| crystal | symmetry | system | theory | remark | result |
|---|---|---|---|---|---|
| MnCaTl2Cl6 | R-3 | - | r²SCAN+U+rVV10 | - | effective mass of holes in the a–b plane 16 m0 |
| magnesium indium sulfide (Mg$_3$In$_2$S$_6$) | R3, no. 146 | - | r²SCAN and r²SCAN+rVV10 | - | max. EO coefficient r$_{ij}$ 2.44 pm/V; (n³r)_max 23.3 pm/V; max. EO figure of merit n³r/ε$_r$ (ε$_r$ parallel to the field) 2.95 pm/V |
| sodium gallium oxide (Na$_8$Ga$_2$O$_7$) | P2$_1$/c, no. 14 | Ga interstitial, growth conditions giving the lowest defect formation energy | r²SCAN with HSE06 band edges | - | formation energy at the VBM for charge state +3 -5.39 eV; formation energy at the VBM for charge state +1 -0.26 eV; formation energy at the VBM for charge state 0 3.64 eV |
| intermetallic Pr$_7$Pt$_3$ | P6$_3$mc, no. 186 | - | r²SCAN | - | bulk modulus B$_0$ 54 GPa |
| chromium silicide (Cr$_5$Si) | P$\bar{3}$m1, no. 164 | - | GGA-PBEsol | - | average volume per atom 11.2 A^3/atom |
| rubidium chromium tin bromide (Rb$_2$CrSnBr$_6$) | I4/mmm, no. 139 | - | r²SCAN+U+rVV10 | - | total DOS at the Fermi energy calculated with SOC 0.14 per eV per atom |
| intermetallic Zr$_3$Mo | Imm2, no. 44 | - | r²SCAN | - | ε$_2$ at 3 eV excluding the intraband (Drude) term 21; ε$_2$ at 5 eV excluding the intraband (Drude) term 9.7 |
| hafnium zirconium carbide (Hf$_2$Zr$_2$C$_3$) | C2/m, no. 12 | - | r²SCAN | - | Hf 5d electron count per atom (filled states) 2.8; Zr 4d electron count per atom (filled states) 2.8; C 2p electron count per atom (filled states) 3.3; occupied C 2p band center relative to the Fermi level -3.11 eV |
| intermetallic SrPdAgGa$_2$ | I$\bar{4}$m2, no. 119 | - | r²SCAN | - | NN Ag–Ga separation 2.58 angstrom; NN Pd–Ga separation 2.58 angstrom; NN Sr–Pd separation 3.39 angstrom |
| lithium gallium aluminum selenide (Li$_2$GaAlSe$_4$) | I$\bar{4}$, no. 82 | - | r²SCAN | - | specific heat at constant volume at 298 K 0.421 J/g·K |
| intermetallic MnPd$_3$ | I4/mmm, no. 139 | - | r²SCAN | - | color coordinate L* 82; CIE a* -1; b* coordinate in CIELAB colour space -1; chroma (C*$_{ab}$) 1 |
| GaGeSbSe | P3m1, no. 156 | - | HSE06 | - | ε$_∞$ 10.1; refractive index 3.17; refractive index anisotropy (Δn) 0.393; optical reflectivity at photon energies below E$_g$ 0.271; electronic polarizability volume 19.6 Å³ per formula unit |
| intermetallic AgIn$_3$Sn | Fmmm, no. 69 | - | r²SCAN | - | average Bader charge of Ag -0.36 e; average Bader charge of In 0.16 e; average Bader charge of Sn -0.11 e |
| ordered Ta$_{0.5}$Nb$_{0.5}$Mo$_3$ | P4/mmm, no. 123 | - | r²SCAN | - | DOS(E$_F$) 0.53 per eV per atom |
| sodium vanadium oxide (NaV$_6$O$_{11}$) | Cmc2$_1$, no. 36 | - | r²SCAN+U | - | electron effective mass for density of states calculations 8.2 m0; CB effective density of states at room temperature 5.9e+20 cm⁻³; E(next same-spin CB) − E(lowest CB) 0.00 eV; ΔE from CBM to opposite-spin CBM 0.75 eV; effective mass of holes 5.8 m0; m$_{dh}$* 4.6 m0 |
| cadmium(II) selenide | P3$_1$21, no. 152 | - | HSE06 | doubtful | lowest Γ-point phonon frequency excluding acoustic modes (imaginary reported as negative) 13.20 1/cm |
| ordered Cd$_{0.5}$Zn$_{0.5}$Se | P$\bar{4}$m2, no. 115 | - | r²SCAN+rVV10 and r²SCAN | - | conduction-band Fröhlich electron–phonon coupling constant 0.376; stabilisation energy of the electron polaron 10 meV; effective mass of the electron polaron 0.12 m0; hole Fröhlich parameter α$_h$ 0.816; hole polaron binding energy 23 meV; polaronic hole mass 0.63 m0 |
| ordered CdTe$_{0.75}$Se$_{0.25}$ | P$\bar{4}$3m, no. 215 | substitutional N on the Se site | r²SCAN+rVV10 with HSE06 band edges | - | acceptor ionization energy (0/-) 0.08 eV; (0/-) CTL below the CBM 1.36 eV |
| ZnTe$_{0.625}$S$_{0.375}$/InP, coherently strained to (110)-oriented InP | - | - | HSE06 + SOC | - | barrier height for holes going from ZnTe0.625S0.375 to InP 0.118 eV; theoretical bandgap of ZnTe0.625S0.375 1.790 eV; theoretical bandgap of InP 1.384 eV |
| amorphous Ga–As–Te (10 at.% Ga, 16 at.% As and 74 at.% Te) | - | - | r²SCAN+rVV10 | a learned potential made the glass; this method failed its lab check; its conductivities tend to be low | Allen–Feldman thermal conductivity κ$_{AF}$ at T = 600 K 0.132 W/m·K |
| scandium hafnium sulfide (Sc$_6$HfS$_8$) | Fm$\bar{3}$m, no. 225 | - | r²SCAN | - | ε$_2$ at 0.5 eV excluding the intraband (Drude) term 39; ε$_2$ at 0.75 eV excluding the intraband (Drude) term 14; ε$_2$ at 1 eV excluding the intraband (Drude) term 5.0; ε$_2$ at 1.25 eV excluding the intraband (Drude) term 3.1; ε$_2$ at 1.5 eV excluding the intraband (Drude) term 3.6; ε$_2$ at 2 eV excluding the intraband (Drude) term 1.9 |
| intermetallic Ba$_8$PtAu$_4$ | R$\bar{3}$m, no. 166 | - | r²SCAN | - | G 8.8 GPa; Young's modulus 22.8 GPa; lateral contraction ratio ν 0.29; theoretical density 5.99 g cm⁻³; hydrostatic bulk modulus 18.3 GPa; Ranganathan–Ostoja-Starzewski anisotropy index 0.08 |
| RhPdO$_2$ delafossite | - | under uniaxial strain of -3% in the [11$\bar{2}$0] direction, other dimensions fixed | HSE06 | - | electronic DOS in a window of about ±0.2 eV centered on the Fermi energy 0.086 states/eV per atom; strain energy 9.674 meV per atom; longitudinal stress in uniaxial tension (+) or compression (−) -8.847 GPa |
| K4ZnU3N8 | R-3m | - | r²SCAN shifted to the HSE06 gap | - | refractive index at 589 nm (E ⊥ c) 2.85; refractive index along the c axis at 589 nm 2.22 |
| niobium chromium boride (NbCrB$_4$) | P6/mmm, no. 191 | - | r²SCAN | - | G 208 GPa; Young's modulus 490 GPa; lateral contraction ratio ν 0.17; theoretical density 6.04 g cm⁻³; hydrostatic bulk modulus 243 GPa; Ranganathan–Ostoja-Starzewski anisotropy index 0.38 |
| Pb$_2$(BO$_3$)Br | P321, no. 150 | electron carriers | HSE06 + SOC | - | thermopower at room temperature for a doping level of 1e+18 cm⁻³ -596 μV K⁻¹; thermopower at room temperature for a doping level of 1e+19 cm⁻³ -399 μV K⁻¹; thermopower at room temperature for a doping level of 1e+20 cm⁻³ -212 μV K⁻¹; thermopower at room temperature for a doping level of 1e+21 cm⁻³ -73 μV K⁻¹ |
| SiGe (100) covered by Li | - | - | r²SCAN | - | interfacial energy γ -0.950 J m⁻² |
| HoAlO3 | Pnma | - | r²SCAN | 4f levels left out | theoretical lowest direct bandgap 6.60 eV |
| Ca3WO6 | P21/c | (11-1) surface | r²SCAN+rVV10 | - | surface formation energy 1.37 J m⁻² |
| intermetallic Ti$_6$Ir$_7$Ga$_{16}$ | Fm$\bar{3}$m, no. 225 | - | r²SCAN | - | principal EFG component V$_{zz}$ at the Ti site 3.76 ×10²¹ V/m²; η$_Q$(Ti) 0.00; magnitude of the Ti quadrupole coupling constant 22.5 MHz; max. NQR freq. (Ti) 4.82 MHz |
| intermetallic HfAu$_2$Zn | P6$_3$/mmc, no. 194 | - | r²SCAN | - | plasma frequency 3.78 eV; RMS Fermi velocity 4.03 ×10⁵ m/s; resistivity–mean free path product (ρλ) 16.4 ×10⁻¹⁶ Ω m²; ω$_p$,min 2.98 eV; maximum plasma frequency 4.12 eV; resistivity–mean free path product along the best axis 14.9 ×10⁻¹⁶ Ω m² |
| Ge$_3$Sb$_2$O$_9$ | P6$_3$/m, no. 176 | - | r²SCAN+rVV10 | - | % change in a per 1% change in cell volume 0.26; percent change in lattice parameter c per 1% change in volume 0.48 |